Simulation summary

[HSE06 hybrid DFT] Rb₂TeBr₆ in I4/m, (101) slab, film thickness 12.4 Å: surface electron affinity = 3.62 eV
[HSE06 hybrid DFT] Y₃US₆ in P2₁/m: calculated band gap = 0.25 eV